Calculated properties

Compound	Symmetry	System	Functional	Result
Hf3CN	R3m	-	DFT-PBEsol	mean atomic volume 14.1 Å^3/atom
OsU3Na4N8	R-3m	-	DFT-r2SCAN	calculated bandgap 0.00 eV
MoZrSe2Te2	P3m1	-	SCAN+rVV10	calculated bandgap 0.00 eV
SiTeS	C2/m	-	DFT-HSE06	calculated minimum direct energy gap 2.82 eV; mass density 2.71 g/cm3; signed distance to the hull of all other phases (positive above) 22 meV/atom
ordered Hf0.75Zr0.25O2	I-42m	-	DFT-r2SCAN	NLO coefficient d_powder 0.41 pm/V; max. d_SHG (all polarizations parallel) 0.57 pm/V; nonlinear optical Miller delta δM 0.007 pm/V
SrO2H2	Pnma	-	DFT-HSE06	calculated minimum direct energy gap 6.08 eV; calculated Eg^SOC 5.92 eV
CaCo3P4O14	P21/c	-	r2SCAN+U	minimum phosphorus–oxygen bond distance d_min 1.51 Å; minimum cobalt–oxygen bond distance d_min 2.07 Å; minimum calcium–oxygen bond distance d_min 2.44 Å
BaTaSbS6	P312	-	r2SCAN+rVV10	effective mass of electrons 0.37 m₀
Lu2C	P-3m1	on the lattice of Sc2C	PBEsol+SOC	density of states N(E) averaged over approximately EF ± 0.2 eV 0.765 states/eV per atom; mean Fermi velocity ⟨vF⟩ 2.209 10⁵ m/s
monoclinic ScBiO3	-	-	DFT-r2SCAN	2p-projected electron count per O site in the occupied bands 5.0; band center ε_2p − E_VBM of occupied O states -2.07 eV
AlAgTeSe	Cc	holes	HSE06 + SOC	thermopower at 600 K for a doping level of 1e+18 cm⁻³ 593 μV K⁻¹; thermopower at 600 K for a doping level of 1e+19 cm⁻³ 399 μV K⁻¹; thermopower at 600 K for a doping level of 1e+20 cm⁻³ 232 μV K⁻¹; thermopower at 600 K for a doping level of 1e+21 cm⁻³ 114 μV K⁻¹
ScTlRb2F6	R-3	-	DFT-r2SCAN	Vzz at the Rb nucleus 2.59 ×10²¹ V/m²; rubidium electric field gradient (EFG) asymmetry parameter 0.00; modulus of the rubidium nuclear quadrupole coupling e²Qq/h 8.37 MHz; highest-frequency Rb NQR line 4.19 MHz; Vzz at the Tl nucleus 5.38 ×10²¹ V/m²; thallium electric field gradient (EFG) asymmetry parameter 0.00
Ga3YBaO7	Cmm2	-	DFT-r2SCAN	mean atomic volume 14.4 Å^3/atom
ordered KBa0.5Ca0.5Sb	Pmc21	-	r2SCAN + SOC	r²SCAN bandgap including SOC 1.49 eV
ordered CoAs0.5P0.5	P21/m	-	r2SCAN + SOC	spin-only magnetisation 0.15 T
IrAl8Cd15Ag8O32	I-4	-	DFT-r2SCAN	modulus of elasticity in shear 18 GPa; Young's modulus 51 GPa
ordered ZnGe0.5Si0.5As2	I-42m	-	DFT-HSE06	calculated minimum direct energy gap 0.61 eV
Fe2IrB3	R32	-	HISS	density of states N(E) averaged over approximately EF ± 0.2 eV 0.304 states/eV per atom
Pd2Co	Immm	(015) slab	DFT-r2SCAN	surface energy γ 1.69 J/m²
Ti2Rh	I4/mmm	-	DFT-r2SCAN	minimum titanium–rhodium bond distance d_min 2.68 Å
Ga2ZnMgSr	I-4m2	-	DFT-r2SCAN	K0 51 GPa
Ba3SrO4	R3m	-	r2SCAN0	calculated minimum direct energy gap 4.44 eV; mass density 5.81 g/cm3
K2AgCaBr5	Cmc21	-	r2SCAN+rVV10	specific heat capacity at constant volume cV (T = 298 K) 0.350 J g⁻¹ K⁻¹
BeO	P42/mnm	interstitial Li	r2SCAN with HSE06 band edges	unpaired electron count at charge +1 0.00; unpaired electron count at charge 0 1